First-principles data

Within PBEsol, hexagonal AlZr4Ge (P-6m2, no. 187) is found to have a unit cell volume (6 atoms) of 116.5 Å³.
Within r2SCAN+D3(BJ), cubic Li2O (Pn-3m, no. 224) is found to have a unit cell volume of 70.04 Å³, a number of formula units Z of 2 and a volume per atom of 11.67 Å³.
NaNi2GeO6 (C2/m) was studied in r2SCAN+rVV10, where its unit cell volume (20 atoms) equals 229.6 Å³ and its volume per atom equals 11.48 Å³.
Within r2SCAN+D3(BJ), trigonal In4TeSeS2 (P3m1, no. 156) is found to have a unit cell volume (8 atoms) of 235.2 Å³.